Pd2RuSe2 (Ibam) by DFT-r2SCAN => permittivity at 633 nm (ε1) 5.3, permittivity at 633 nm (ε2) 23
Sr2Fe2O5 (Pbcm) by r2SCAN+U => mean Bader basin volume (Sr) 16.1 Å³, mean Bader basin volume (Fe) 9.1 Å³, mean Bader basin volume (O) 14.4 Å³
ScAlN2(010) [wurtzite (10-10)]/Mg2SiO4(010) heterojunction, lattice match 2 by r2SCAN+rVV10 with HSE06 band edges => valence offset (film less substrate) 2.97 eV, conduction offset (film less substrate) 0.399 eV
Ni3Ir2Pt2 (C2/m) by DFT-r2SCAN => mean Bader basin volume (Ni) 10.2 Å³, mean Bader basin volume (Ir) 14.9 Å³, mean Bader basin volume (Pt) 15.9 Å³